Calculated properties

Y2RhGa3, (10-10) surface slab, about 14 Å thick (on the ordered crystal's own axes), with In for the outermost Ga by DFT (r2SCAN) → work function 3.24 eV
MoPt5 (Cmmm), (100) face, 7.8 Å film by TM → work function 5.31 eV